First-principles data

r2SCAN+rVV10 shifted to the HSE06 gap predicts that orthorhombic PdCs2Br2F2 [Pmm2] has a refractive index extrapolated to infinite wavelength of 1.72, an ε∞ of 2.97, a 589 nm refractive index of 1.76, a long-wavelength birefringence of 0.170, a birefringence at 589 nm of 0.205 and a V-number of 24.

hybrid DFT (HSE06) predicts that the (101) beta-VBaSi2O7 surface (O termination above O and V, from the bulk band edges) has an E_vac − E_VBM of 7.7 eV.

WC predicts that trigonal AlTiNa2Te4 [P-3m1] ((1+1) SL) has an average DOS within approximately ±0.4 eV of the Fermi level of 0.388 states/eV per atom, an electron spin polarization in an energy window around EF of 62.63 % and a largest local spin magnetic moment μ_spin of 0.836 μB.

r2SCAN+rVV10 with HSE06 band edges gives C on N's site in ThNI [P4/nmm] (in the growth that favours it most) (remark: further charges may be stable) a defect formation energy at the valence band maximum (q = +3) of -2.87 eV, a defect formation energy at the valence band maximum (q = +2) of -1.27 eV, a defect formation energy at the valence band maximum (q = +1) of 0.82 eV, a defect formation energy at the valence band maximum (q = 0) of 1.56 eV and a defect formation energy at the valence band maximum (q = -1) of 2.84 eV.

r2SCAN with HSE06 band edges predicts that N_{O} in Al2Ca3Si3O12 garnet (growth conditions giving the lowest defect formation energy) has a defect formation energy at the valence band maximum (q = +3) of -0.30 eV, a defect formation energy at the valence band maximum (q = +2) of -0.45 eV, a defect formation energy at the valence band maximum (q = +1) of 0.59 eV, a defect formation energy at the valence band maximum (q = 0) of 2.28 eV and a defect formation energy at the valence band maximum (q = -1) of 5.53 eV.

DFT (r2SCAN) gives La3In [I4/mmm] a volume-normalised absorption cross-section of a small spherical particle in water over 400–700 nm of 16 μm²/μm³ and a volume-normalised absorption cross-section of a small spherical particle in water over 700–1350 nm of 3.7 μm²/μm³.

hybrid DFT (HSE06) gives rhombohedral CoCdLa2O6 [R-3] a highest Co on-site moment magnitude within atom-centered spheres of 1.05 μB.

r2SCAN+rVV10 predicts that hexagonal BiAuSr [P63mc] has a closest Au–Bi contact distance of 2.80 Å and a closest Sr–Au contact distance of 3.42 Å.

DFT (LDA) predicts that tetragonal CuBaSF [P4/nmm] has a theoretical lowest direct bandgap of 1.413 eV. As measured, it has a band gap of 3.2 eV (P4/nmm, 298 K, bulk, undoped).

r2SCAN+D4 predicts that a 2D sheet of trigonal Al2Mg2Se3Te2 [P-3m1] (1 layer thick) has a cleavage energy Ecl of 0.2 J/m2.

r2SCAN+U+rVV10 predicts that rhombohedral VNaK3Cl6 [R-3c] has an average spin moment per V atom including induced moments of 3 μB.

hybrid DFT (HSE06) gives monoclinic La2Te4O11 [C2/c] a theoretical min. direct gap of 4.87 eV.